{"compound": "Pd1 Rh1 Sb1", "space_group": "P4/nmm", "system": "121Sb Mössbauer spectrum", "method": "r²SCAN", "Sb Mössbauer isomer shift with respect to InSb [mm/s]": 1.55, "antimony nuclear quadrupole coupling e²Qq [mm/s]": 5.49, "electric field gradient Vzz at Sb [×10²¹ V/m²]": -12.5, "electric field gradient asymmetry η at the antimony nucleus": 0.00}
{"compound": "Co2 Sn3", "space_group": "P4̄c2", "system": "under biaxial strain of +2% in the (001) plane", "method": "PBEsol", "remark": "doubtful", "magnetic moment per atom [μB per atom]": 0.2}
{"compound": "C1 I2 Y2", "space_group": "P3̄m1", "method": "rev-vdW-DF2", "C33 [GPa]": 45.45, "C44 [GPa]": 9.47, "VRH Poisson's ratio": 0.252}
{"compound": "pyrope (Mg₃Al₂Si₃O₁₂)", "method": "r²SCAN+D3", "C33 [GPa]": 310, "C44 [GPa]": 96.5, "C66 [GPa]": 96.5, "experiment": "C44 = 92 GPa (pyrope, single crystal, 298 K, adiabatic)"}
{"compound": "beta-dialuminium titanium pentaoxide", "space_group": "Cmcm", "system": "Ga on the Ti site, at the chemical potential limit most favorable to the defect", "method": "r²SCAN with HSE06 band edges", "remark": "further charges may be stable", "E_form at the VBM (q = +1) [eV]": 0.83, "E_form at the VBM (q = 0) [eV]": 1.66, "E_form at the VBM (q = -1) [eV]": 3.00}
{"compound": "Co7H", "space_group": "R-3m", "method": "PBEsol+DMFT at 600 K with a fixed double counting", "relative DMFT spectral weight of the magnetic ions at the poorer gap edge (taken as 0 for no gap or a gap set by a wide band) [%]": 0.00}
{"compound": "K₂NbBr₆ (dipotassium hexabromoniobate)", "space_group": "I4/mmm", "method": "r²SCAN+rVV10", "electron eff. mass (ab plane) [m0]": 1.7, "electron effective mass along the c axis [m0]": 0.96}
{"compound": "Ti₄GaC₃ MAX phase", "method": "r²SCAN", "G [GPa]": 149, "Young's modulus [GPa]": 353, "Poisson's ratio": 0.19, "crystallographic density Dx [g/cm3]": 5.18, "hydrostatic bulk modulus [GPa]": 186, "universal anisotropy index A^U": 0.04}
{"compound": "Al6 As1 N2 P3", "space_group": "P3m1", "method": "MACE-MPA-0 (machine-learned potential)", "G_Hill [GPa]": 38.66, "polycrystalline Young's modulus (Hill) [GPa]": 102.8, "C11 [GPa]": 138.0, "C12 [GPa]": 71.08, "C13 [GPa]": 73.06, "C33 [GPa]": 212.0}
{"compound": "Ga2NSb", "space_group": "Pmc21", "system": "+2.4% uniaxial strain along [100], other dimensions held", "method": "r²SCAN+SOC", "density of states within about 0.2 eV of the Fermi energy [states/eV per atom]": 0.150}
{"compound": "chalcostibite CuSbS2", "space_group": "Pnma", "system": "+1.2% uniaxial strain along [100]", "method": "PBEsol", "calculated band gap [eV]": 0.6, "experiment": "CuSbS2 (Pnma): band gap = 1.5 eV (direct, p-type)"}
{"compound": "B4 V1 W3", "space_group": "Pmm2", "method": "r²SCAN", "electric field gradient Vzz at V [×10²¹ V/m²]": -1.02, "electric field gradient asymmetry η at the vanadium nucleus": 0.40, "magnitude of e²qQ/h at the V site [MHz]": 1.28, "highest pure quadrupole resonance frequency of vanadium [MHz]": 0.270}